Simulation summary

crystal & space group & functional & remark & result \\
\hline
Y2Pt2AsSb & R3m & MACE-MPA-0 (machine-learned potential) & - & volume of the unit cell (hexagonal axes) 413.7 Å³; number of atoms in the cell 18 \\
trigonal Cs$_7$Te$_2$O$_6$I$_3$ & P$\bar{3}$, no. 147 & r2SCAN & - & volume of the unit cell 621.4 Å³; number of formula units Z 1 \\
Si3Sb4 & Fd-3m & PET-MAD-S 1.6 (machine-learned potential) & - & volume of the unit cell (Z = 8) 1451 Å³ \\
Cu3Au-type PbPt$_3$ & - & optB88-vdW & - & volume of the unit cell (Z = 1) 70.91 Å³ \\
trigonal MgCaAsI & P$\bar{3}$m1, no. 164 & HSE06 & - & volume of the unit cell (Z = 2) 250.1 Å³ \\
tetragonal LiNaS & P4$_2$/mmc, no. 131 & PET-MAD-S 1.6 (machine-learned potential) & - & volume of the unit cell 117.6 Å³; number of formula units Z 2 \\
tetragonal BeCd$_3$S$_4$ & I$\bar{4}$2m, no. 121 & r2SCAN+rVV10 & - & volume of the unit cell 348.3 Å³; number of formula units Z 2 \\
hexagonal Co$_2$BaSi & P6$_3$/mmc, no. 194 & LDA & - & volume of the unit cell (8 atoms) 149.4 Å³ \\
tetragonal La$_4$SrSe$_5$ & I4/mmm, no. 139 & r2SCAN & - & volume of the unit cell 576.1 Å³; number of formula units Z 2; volume per atom 28.81 Å³ \\
monoclinic Cd$_5$ZnMgO$_7$ & Cm, no. 8 & MACE-MPA-0 (machine-learned potential) & - & volume of the unit cell (Z = 2) 433.9 Å³ \\
L10 RhV & - & MACE-MPA-0 (machine-learned potential) & - & volume of the unit cell 27.38 Å³; number of atoms in the cell 2; volume per atom 13.69 Å³ \\
trigonal ReLiRbCl$_6$ & P$\bar{3}$1c, no. 163 & r2SCAN+rVV10 & - & volume of the unit cell (Z = 2) 506.7 Å³ \\
trigonal Sm$_2$O$_2$Se & P$\bar{3}$m1, no. 164 & HSEsol & - & volume of the unit cell 90.13 Å³; number of formula units Z 1 \\
fluorite-type PtSn2 & Fm-3m & PBEsol & - & volume of the unit cell 267.6 Å³; number of formula units Z 4; volume per atom 22.30 Å³ \\
W4Mo5 & I4/mmm & PET-MAD-S 1.6 (machine-learned potential) & - & volume of the unit cell 285.8 Å³; number of atoms in the cell 18 \\
monoclinic BiNbTa$_2$O$_{10}$ & Pm, no. 6 & PBE & - & volume of the unit cell (Z = 1) 208.4 Å³ \\
tetragonal Zr$_2$PbBaO$_6$ & I$\bar{4}$2m, no. 121 & MACE-MPA-0 (machine-learned potential) & - & volume of the unit cell 300.1 Å³; number of atoms in the cell 20 \\
rhombohedral TiSi$_4$C$_5$ & R3m, no. 160 & SevenNet-l3i5+D3(BJ) (machine-learned potential) & - & volume of the unit cell (hexagonal axes, 30 atoms) 322.3 Å³; volume per atom 10.74 Å³ \\
orthorhombic Cu$_6$Ti$_2$HfMg$_3$ & Cmmm, no. 65 & MACE-MPA-0 (machine-learned potential) & - & volume of the unit cell 371.3 Å³; number of formula units Z 2 \\
Li2NbAsO6 & R-3 & HSE06 & - & volume of the unit cell (hexagonal axes, Z = 3) 283.9 Å³; volume per atom 9.462 Å³ \\
trigonal HfGeSi$_2$O$_8$ & P3, no. 143 & r2SCAN & - & volume of the unit cell (12 atoms) 223.2 Å³ \\
tetragonal cobalt(II) oxide & P4$_2$/mmc, no. 131 & WC & - & volume of the unit cell 36.90 Å³; number of formula units Z 2 \\
rock-salt YN & Fm-3m & PBEsol & - & volume of the unit cell 114.4 Å³; number of formula units Z 4 \\
MgFe6Ge4 & R-3m & r2SCAN & doubtful & volume of the unit cell (hexagonal axes, 33 atoms) 450.6 Å³ \\
orthorhombic InRb$_2$CsAs$_2$ & Ibam, no. 72 & r2SCAN+rVV10 & - & volume of the unit cell 907.0 Å³; number of atoms in the cell 24 \\
Sc2Ag & I4/mmm & PBEsol & - & volume of the unit cell (Z = 2) 126.3 Å³ \\
CoRhBr6 & R-3 & r2SCAN & - & volume of the unit cell (hexagonal axes) 586.8 Å³; number of atoms in the cell 24; volume per atom 24.45 Å³ \\
orthorhombic V$_2$TiSi$_6$ & C222, no. 21 & r2SCAN+D3(BJ)-ATM & - & volume of the unit cell (Z = 2) 230.5 Å³ \\
tetragonal Co$_4$WTi$_5$ & P4/mmm, no. 123 & r2SCAN & - & volume of the unit cell (10 atoms) 135.1 Å³ \\
triclinic CaBa$_3$GeN$_4$ & P$\bar{1}$, no. 2 & r2SCAN & - & volume of the unit cell 364.7 Å³; number of formula units Z 2 \\
Sr2MgSe3 & Immm & PBEsol & - & volume of the unit cell 319.8 Å³; number of formula units Z 2 \\
cubic palladium(II) fluoride & Pa$\bar{3}$, no. 205 & PET-OMat-S (machine-learned potential) & - & volume of the unit cell (Z = 4) 156.3 Å³; volume per atom 13.03 Å³ \\